Calculated properties

compound & symmetry & method & result \\
\hline
Lu2TaNbO8 & No. 3 & SevenNet-l3i5 (machine-learned potential) & cell volume V 145.6 Å³; number of formula units Z 1 \\
HgBi2O6 & No. 136 & SevenNet-l3i5 (machine-learned potential) & cell volume V 270.7 Å³; number of atoms in the cell 18 \\